First-principles data

PBEsol predicts that LiTiRhSi (space group F-43m) has a conventional cell volume (16 atoms) of 206.1 Å³.

r2SCAN gives Y2IrPdC (space group P4/mmm) a unit-cell volume (5 atoms) of 94.29 Å³.

r2SCAN gives BaIn2W2O8 (space group R-3m) a conventional cell volume (hexagonal axes, 39 atoms) of 789.8 Å³.

r2SCAN+rVV10 predicts that Rb2Er2PaS6 (space group C2/m) has a unit cell volume (Z = 2) of 641.1 Å³ and a volume per atom of 29.14 Å³.

PET-OMAD-S (machine-learned potential) predicts that MgAg2 (space group Cmcm) has a cell volume (Z = 4) of 206.3 Å³ and a volume per atom of 17.19 Å³.

r2SCAN gives WPt2 (space group C2/m) a unit cell volume (6 atoms) of 91.35 Å³.

MACE-MPA-0 (machine-learned potential) gives Ir3Sn4 (space group R-3m) a conventional cell volume (hexagonal axes) of 432.8 Å³ and a number of formula units Z of 3.

r2SCAN gives Sc4Ni8Pt8Zn3Au (space group Fmm2) a volume of the conventional unit cell (Z = 4) of 1410 Å³.

LDA predicts that CaGeH4 (space group P-6m2) has a unit-cell volume (6 atoms) of 53.65 Å³.

r2SCAN predicts that antiperovskite Mn3SnN (space group Pm-3m) has a cell volume V of 68.25 Å³ and a number of formula units Z of 1.

LDA predicts that ordered Cs0.5K0.5MgSb (space group P4mm) has a unit cell volume (6 atoms) of 194.6 Å³ and a volume per atom of 32.44 Å³.

r2SCAN+rVV10 predicts that CrMoSe2S2 (space group P-6m2) has a volume of the unit cell of 114.0 Å³, a number of formula units Z of 1 and a volume per atom of 19.00 Å³.

r2SCAN predicts that V2CuGa (space group Pmmm) has a unit cell volume of 51.93 Å³, a number of atoms in the cell of 4 and a volume per atom of 12.98 Å³.

GAM gives AgGa6Sn (space group P4/mmm) a volume of the conventional unit cell of 154.3 Å³ and a number of formula units Z of 1.

LDA gives cubic perovskite BaNbO3 (space group Pm-3m) a cell volume of 66.16 Å³ and a number of atoms in the cell of 5.

r2SCAN+rVV10 predicts that Ra2P2Se6 (space group P2_1/c) has a cell volume V (20 atoms) of 591.0 Å³.